Computed values

With LDA, we obtain for In5As2P3 in R3m a unit cell volume (hexagonal axes) of 779.2 Å³ and a number of formula units Z of 3.

With SCAN, we obtain for CsBiF4 in P4/mmm a unit cell volume of 112.2 Å³ and a number of formula units Z of 1.

With CHGNet 0.3.0 (machine-learned potential), we obtain for PdNi3Ge2Si2 in Pm a conventional cell volume (Z = 1) of 109.3 Å³ and a volume per atom of 13.66 Å³.

With PBEsol, we obtain for TaWMo2C4 in P-6m2 a cell volume V of 96.48 Å³, a number of atoms in the cell of 8 and a volume per atom of 12.06 Å³.